UIr<sub>3</sub>B<sub>2</sub> (P6/mmm)
functional: r2SCAN
uranium 6d density of states at the Fermi energy per eV per uranium atom: 0.14
uranium 5f density of states at the Fermi energy per eV per uranium atom: 1.09
iridium 5d density of states at the Fermi energy per eV per iridium atom: 0.22
boron 2p density of states at the Fermi energy per eV per boron atom: 0.10